CdS in R3m, at 300 K | r2SCAN+rVV10 | lattice thermal conductivity κL of an individual 100 nm crystallite along the a axis 4.7 W m⁻¹ K⁻¹ | intragrain lattice thermal conductivity along b for a grain size of 100 nm 4.7 W m⁻¹ K⁻¹ | κL along c in a single 100 nm grain 3.9 W m⁻¹ K⁻¹
monoclinic Cs2Ba2O3 in P2_1/c, #14 | diffusion Monte Carlo on cohesion (with LDA's fixed nodes) | DMC atomization energy per atom 3.93 eV/atom
rhombohedral PaZr4S8 in R-3m, #166 | r2SCAN | E_f -1.89 eV/atom
Zr–GaSb(110) interface | r2SCAN | interface energy -0.801 J/m2
Pd3Au12In in P4/mmm, neutral In-on-Pd antisite (site 1 of 2), 32-atom cell, from the pure elements | MS1 (remark: doubtful: it includes the strain energy of another functional's geometry) | formation enthalpy -0.43 eV
monoclinic Hg2InGa4 in C2/m, #12 | PET-MAD-S 1.6 (machine-learned potential) | incompressibility 47 GPa
PbGe5Si2 in Pmm2 | GFN1-xTB (tight binding) | cell volume per atom 25.6 A^3/atom
monoclinic Li3Ca2NbO6 in C2/m, #12 | r2SCAN+SOC | magnitude of the valence-band spin splitting 0.00 meV | linear spin-splitting coefficient for holes 0.00 eV Å | conduction band spin-splitting energy 0.00 meV | linear spin-splitting coefficient of the conduction band 0.00 eV Å